Calculated properties

DFT (r2SCAN) gives V3SiC (Pnma) a density of states at the Fermi energy of 0.51 per eV per atom. r²SCAN+rVV10 gives TiSeF8 (No. 33) a formation energy per atom of -2.75 eV per atom.